Simulation summary

Within r2SCAN meta-GGA, Zr4Co3Ge [Pm, #6] is found to have an elastic constant (C46) of -9.2 GPa.

CsSr(N3)3 [C2/c, #15] was studied in r2SCAN meta-GGA, where its elastic constant (C11) equals 38.2 GPa, its elastic constant (C12) equals 17.4 GPa, its elastic constant (C13) equals 14.6 GPa, its elastic constant (C22) equals 71.7 GPa, its elastic constant (C23) equals 21.1 GPa and its elastic constant (C33) equals 49.0 GPa.

Within r2SCAN meta-GGA, W3Ni2Ir2 [Cmmm, #65] is found to have an elastic constant (C44) of 81.5 GPa, an elastic constant (C55) of 177 GPa and an elastic constant (C66) of 178 GPa.

Within r2SCAN meta-GGA, Hf2IrGa [P2_1/m, #11] is found to have an elastic constant (C11) of 273 GPa, an elastic constant (C12) of 110 GPa, an elastic constant (C13) of 104 GPa, an elastic constant (C22) of 255 GPa, an elastic constant (C23) of 139 GPa and an elastic constant (C33) of 180 GPa.

Within r2SCAN meta-GGA, Ag2GeF6 [P21/c] is found to have an elastic constant (C11) of 19.3 GPa, an elastic constant (C12) of 11.0 GPa, an elastic constant (C13) of 12.1 GPa, an elastic constant (C22) of 12.5 GPa, an elastic constant (C23) of 8.1 GPa and an elastic constant (C33) of 20.5 GPa.

Ba2PtIn2 [C2/m] was studied in r2SCAN meta-GGA, where its elastic constant (C46) equals 1.8 GPa.

Within r2SCAN+U, MnAlO3 [P-1] is found to have an elastic constant (C45) of 3.5 GPa, an elastic constant (C46) of 12.8 GPa and an elastic constant (C56) of -5.8 GPa.

Ta4NiAs [I422, #97] was studied in r2SCAN meta-GGA, where its elastic constant (C11) equals 390 GPa, its elastic constant (C12) equals 163 GPa, its elastic constant (C13) equals 144 GPa, its elastic constant (C33) equals 401 GPa, its elastic constant (C44) equals 144 GPa and its elastic constant (C66) equals 134 GPa.

Within r2SCAN meta-GGA, La3Sn7 [Cmmm, #65] is found to have an elastic constant (C44) of 33.2 GPa, an elastic constant (C55) of 45.3 GPa and an elastic constant (C66) of 34.8 GPa.

Within r2SCAN meta-GGA, V2H [C2/m] (remark: elastically unstable) is found to have an elastic constant (C46) of -29.4 GPa.

TaMoSi [P-62m, #189] was studied in r2SCAN meta-GGA, where its elastic constant (C11) equals 417 GPa, its elastic constant (C12) equals 166 GPa, its elastic constant (C13) equals 169 GPa, its elastic constant (C33) equals 360 GPa and its elastic constant (C44) equals 155 GPa.

Within r2SCAN+rVV10, Hf2Te3 [R-3, #148] is found to have an elastic constant (C15) of 6.5 GPa.